| compound | space group | functional | result |
|---|---|---|---|
| ZnO | R3m, rhombohedral | rigid-ion Morse (force field) | unit cell volume (hexagonal axes) 209.6 Å³; number of atoms in the cell 18; volume per atom 11.65 Å³ |
| Sr2GeO4 | I4/mmm, tetragonal | GGA-PBEsol | unit cell volume (14 atoms) 179.7 Å³ |
| BaInAlTe4 | P4/nbm, tetragonal | r2SCANh+SOC | unit cell volume (Z = 2) 532.9 Å³ |
| TbAu2Pb5 | P4/mmm, tetragonal | r²SCAN | unit cell volume 218.6 Å³; number of atoms in the cell 8; volume per atom 27.33 Å³ |